First-principles data

At the r²SCAN level, Cs2CdSnTeSe3 (space group Cmm2) shows an E_f of -0.96 eV atom⁻¹.

According to r²SCAN, Hg3Zn5S6Te2 (space group P3m1) has an a-axis length of 4.077 Å, a unit-cell edge length c of 26.79 Å, a calculated density of 5.926 g/cm³, a mean distance to the closest neighbouring atom of 2.421 Å, a smallest first-neighbour distance of sulfur of 2.301 Å and a maximum first-shell bond length around sulfur of 2.557 Å.

According to GGA-PBEsol, Co7Cu (space group Fm-3m) (at the lattice parameters of Pd7Cu) has a mean distance to the closest neighbouring atom of 2.718 Å and a mean Co-site bond distance (CN = 12) of 2.718 Å.

According to HSE06 + SOC, hole transport in BiAs2S4 (space group P1) has a (S²σ/τ)_max at T = 300 K of 6.9 ×10¹⁰ W/(m K² s), a (S²σ/τ)_max at T = 600 K of 14 ×10¹⁰ W/(m K² s) and a (S²σ/τ)_max at T = 900 K of 16 ×10¹⁰ W/(m K² s).

According to HSE06 + SOC, conduction electrons in BaW2TeO9 (space group P21) has a (S²σ/τ)_max at T = 300 K of 15 ×10¹⁰ W/(m K² s), a (S²σ/τ)_max at T = 600 K of 19 ×10¹⁰ W/(m K² s) and a (S²σ/τ)_max at T = 900 K of 18 ×10¹⁰ W/(m K² s).

According to phonons alone in r2SCAN, at 300 K, Y4GeS3 (space group I4/mmm) has a r2SCAN electron mean free path at 300 K, including any spin-orbit correction of 8.8 nm and a ρph(300 K) from r2SCAN with any SOC correction of 20.81 uOhm cm.

At the Boltzmann equation in r2SCAN level, SnGe4Si5 (space group I-4) (temperature: 300) shows an average lattice thermal conductivity at 300 K (r2SCAN) of 32.8 W/m·K, a lattice thermal conductivity along the least conductive direction at 300 K (BTE, r2SCAN) of 32.28 W/m·K, a ratio of maximum to minimum directional lattice thermal conductivity at 300 K from the Boltzmann transport equation with the r2SCAN functional of 1.03, a mean phonon Γ/ω at 300 K (r2SCAN BTE) of 0.38 % and a fractional contribution of intermode tunnelling to κph at T = 300 K from the phonon Boltzmann equation in r2SCAN of 0.28 %.

According to r2SCAN with HSE06 band edges, the point defect H_i in Si2(CN2)N2 (space group Aea2) (at the chemical potential limit most favorable to the defect) has an E_f(q = +1, EF = E_VBM) of -0.96 eV and an E_f(q = -1, EF = E_VBM) of 4.57 eV.

According to r²SCAN, CoNi2Si6 (space group Immm) has an E_f of -0.41 eV atom⁻¹.

According to PET-MAD-S 1.6 (machine-learned potential), RbClF (space group I4/mmm) has a Hill-averaged shear modulus GH of 7.08 GPa, a VRH Young's modulus of 19.29 GPa, an elastic constant C11 of 36.91 GPa, an elastic constant C12 of 19.34 GPa, an elastic constant C13 of 10.11 GPa and an elastic constant C33 of 59.58 GPa.

According to vdW-DF2, Sr2AsCl (space group R-3m) has a volume per atom of 33.1 Å^3/atom.

According to r2SCAN+rVV10, CsSm2Ag3Te5 (space group Cmcm) (remark: 4f levels left out) has a theoretical energy band gap of 1.20 eV.

According to HSE, Sr2EuMgSi2O8 (space group P-3) has a theoretical minimum direct band gap of 3.27 eV.

At the r²SCAN level, BaSrAu3 (space group Cmcm) shows an E_f of -0.82 eV atom⁻¹.

At the r²SCAN level, Y4Hf3O12 (space group P-1) shows a Bader partial charge averaged over Y sites of 2.24 e, a Bader partial charge averaged over Hf sites of 2.71 e and a Bader partial charge averaged over O sites of -1.42 e.

At the r2SCAN+rVV10 level, CuTe2 (space group P-3m1) shows a density of states at the Fermi level with spin-orbit coupling of 0.51 per eV per atom.